Computed values

F2NP (space group Cmc21), germanium-on-nitrogen substitution, 1 out of 8 by vdW-DF-cx → net spin moment of the cell 1 μB, largest spin moment on one atom 0.614 μB
ZrGa2-type Al2Ti, manganese-on-aluminum substitution (site 1 of 3), 1 out of 24 by r2SCAN (remark: doubtful) → net spin moment of the cell 2.888 μB